Calculated properties

- Ru7Rh in No. 38: DFT-r2SCAN unit-cell volume (16 atoms) 217.1 Å³, volume per atom 13.57 Å³
- CdSnF6 in No. 148: DFT-r2SCAN cell volume V (hexagonal axes) 355.5 Å³, number of atoms in the cell 24
- Zr3InN in No. 12: DFT-r2SCAN unit cell volume 378.4 Å³, number of atoms in the cell 20
- sulvanite Cu3NbTe4 in P-43m: DFT-PBEsol conventional cell volume (8 atoms) 200.9 Å³
- Tm4Ho8Ni5Sb in No. 71: DFT-PBE cell volume 861.8 Å³, number of atoms in the cell 36
- SrCaSi in No. 189: DFT-PBEsol unit cell volume (Z = 3) 264.3 Å³
- calcium tin oxide (CaSnO3) in No. 127: DFT-r2SCAN unit cell volume 126.2 Å³, number of atoms in the cell 10
- ZrSnPtSe6 in P3m1: r²SCAN+D3(BJ) unit cell volume 218.7 Å³, number of atoms in the cell 9, volume per atom 24.30 Å³
- Hf5NbC6 in No. 12: DFT-PBE unit cell volume 295.1 Å³, number of atoms in the cell 24, volume per atom 12.30 Å³
- Cs3VMo2(SO4)6 in No. 147: PBE0 conventional cell volume 580.7 Å³, number of formula units Z 1
- MgCdSe2 in I-42d: PET-OMAD-S (machine-learned potential) unit cell volume (16 atoms) 434.0 Å³, volume per atom 27.12 Å³
- YZrAs2 in No. 166: DFT-PBEsol volume of the unit cell (hexagonal axes) 257.6 Å³, number of formula units Z 3, volume per atom 21.47 Å³
- In5P2As3 in Cm: PET-OMat-S (machine-learned potential) volume of the unit cell 566.5 Å³, number of atoms in the cell 20, volume per atom 28.33 Å³
- LuRhO3 in No. 161: DFT-r2SCAN unit cell volume (hexagonal axes, 30 atoms) 354.6 Å³, volume per atom 11.82 Å³
- BAl3PSb3 in No. 160: OFR2 cell volume (hexagonal axes) 596.4 Å³, number of formula units Z 3
- LaMgReO6 in P312: DFT-r2SCAN conventional cell volume 119.8 Å³, number of atoms in the cell 9
- Ta2Nb in No. 164: DFT-r2SCAN unit cell volume 54.20 Å³, number of formula units Z 1
- fluorite-type PtSn2 in Fm-3m: DFT-PBE unit cell volume 280.4 Å³, number of formula units Z 4
- LaIrGa2 in No. 63: PET-MAD-S 1.6 (machine-learned potential) unit-cell volume 334.7 Å³, number of formula units Z 4
- CeRhAs in No. 62: PBE0 volume of the conventional unit cell (Z = 4) 255.7 Å³
- In4Te2SeS in Cm: PET-MAD-S 1.6+D3(BJ) (machine-learned potential) unit cell volume 502.8 Å³, number of formula units Z 2
- Ti3GeC2 in P63/mmc: optB86b-vdW cell volume V (Z = 2) 146.3 Å³
- RbVO3 in Pbcm: PET-OMAD-S (machine-learned potential) unit cell volume (20 atoms) 341.6 Å³
- TiSeS in No. 11: r²SCAN+rVV10 unit-cell volume 124.9 Å³, number of formula units Z 2
- trimolybdenum heptaantimonide (Mo3Sb7) in No. 229: DFT-r2SCAN unit cell volume 890.4 Å³, number of formula units Z 4, volume per atom 22.26 Å³
- Au in Fm-3m: LAK unit cell volume 76.96 Å³, number of atoms in the cell 4
- Ce2CoSe4 in No. 7: DFT-r2SCAN volume of the unit cell (Z = 2) 369.6 Å³
- niobium monoarsenide (NbAs) in No. 109: PET-OMat-S (machine-learned potential) unit cell volume (Z = 4) 143.0 Å³
- GeSi7 in No. 8: Tersoff (force field) conventional cell volume 325.4 Å³, number of formula units Z 2
- ZnAl2SiN4 in No. 6: PET-MAD-S 1.6+D3(BJ) (machine-learned potential) cell volume V 82.22 Å³, number of formula units Z 1
- In2SSe2 in No. 44: DFT-HSE06 volume of the unit cell 294.4 Å³, number of formula units Z 2
- PbB2Se4 in No. 97: DFT-r2SCAN unit-cell volume 312.9 Å³, number of formula units Z 2